First-principles data

formula & symmetry & functional & volume of the conventional unit cell [Å³] & number of atoms in the cell \\
\hline
vacancy-ordered double perovskite caesium hexachloroplumbate(IV) & Fm$\bar{3}$m & AM05 & 1249 & 36 \\